Q: What does HSE06 give for BiZn2Sb3O12 (No. 35)?
A: The magnetic moment is 0.00 μB/formula unit.

Task: estimate the r2SCAN+rVV10 result for K2NaAu3Bi2 (No. 160).
Answer: net moment m per formula unit 0.00 μ_B

Task: estimate the r2SCAN+U+rVV10 result for MgFe2TeCl4 (No. 5).
Answer: net moment m per formula unit 0.00 μ_B

Task: estimate the HSE06 result for Ca2BiF7 (I4/mmm).
Answer: net magnetic moment 0.00 μB per formula unit

Q: What does r2SCAN+rVV10 give for PbSnTe2 (No. 227)?
A: The M_tot is 0.00 μB per formula unit.

Q: What does r²SCAN give for VNbO4 (No. 35) (remark: other calculations of this phase find no net moment)?
A: The net magnetic moment is 2.00 μB per formula unit.

Task: estimate the r2SCAN+U result for CaSnVF6 (No. 163).
Answer: total magnetic moment per formula unit 3.00 μB

Q: What does WC give for ZrTiCr2N4 (No. 10) (remark: another spin order may be lower)?
A: The magnetic moment is 4.10 μB per formula unit.

Task: estimate the r²SCAN result for CaMg2(CO3)3 (No. 9).
Answer: magnetic moment per formula unit 0.00 μB

Q: What does PBEsol+SOC give for FeB2 (No. 191)?
A: The total magnetic moment per formula unit is 0.62 μB.

Task: estimate the PBEsol+SOC result for MnPd9Au2 (No. 123) (remark: another spin order may be lower).
Answer: magnetic moment per formula unit 5.21 μB

Q: What does r²SCAN give for Ag2RhHfO5 (P1) (remark: the magnetic order is undecided)?
A: The net moment is 0.33 μB/formula unit.